Q: What does r2SCAN give for B1 titanium(IV) carbide (-1.5% uniaxial strain along [111], other dimensions held)?
A: The density of states within about 0.2 eV of the Fermi energy is 0.131 states/eV per atom, the unscreened plasma energy averaged over polarisation directions is 3.832 eV, the unscreened plasma energy in the basal plane is 3.761 eV, the unscreened plasma frequency along c is 3.969 eV, the product of resistivity and electron mean free path, averaged over directions is 23.20 10⁻¹⁶ Ω m² and the ab-plane ρ × λ is 24.49 10⁻¹⁶ Ω m².

Task: estimate the HSE06 result for RbAuTe (space group Cmcm).
Answer: calculated VBM–CBM gap 2.55 eV

Task: estimate the r2SCAN result for Sr2VSiO6 (space group Fm-3m, #225) (no spin).
Answer: atomic volume 10.5 Å^3/atom

Task: estimate the r2SCAN+rVV10 result for CrTcI7 (space group P42/m).
Answer: E_form -0.25 eV per atom